interface of In0.1875Al0.625Ga0.1875N with AlxGa1−xN (x = 0.625), strained to Al0.625Ga0.375N (10−10)
functional: HSE06 with spin–orbit coupling
electron barrier from the first layer into the second: 0.614 eV
calculated first layer's gap: 3.76 eV
calculated second layer's gap: 4.62 eV